Calculated properties

Compound	Symmetry	Case	Functional	Result	observed
Al2S2IBr	Cm	-	HSE06	theoretical direct band gap 2.75 eV; bandgap calculated with spin–orbit coupling (SOC) 2.67 eV; theoretical smallest same-k valence-to-conduction gap with SOC 2.69 eV	-
KCdCl3	Pnma	-	r2SCAN+rVV10	distance between the nearest cadmium and chlorine atoms 2.52 Å; distance between the nearest potassium and chlorine atoms 3.19 Å	-
MnPt5Si	P4/mmm	-	r2SCAN	⟨q_Bader⟩(Mn) 1.14 e; ⟨q_Bader⟩(Pt) -0.56 e; ⟨q_Bader⟩(Si) 1.65 e	-
(0001)-oriented Ir surface	P63/mmc	thickness t = 4.4 Å	HISS	work function φ 5.62 eV	Ir (Fm-3m): work function 5.67 eV (one particular crystal face)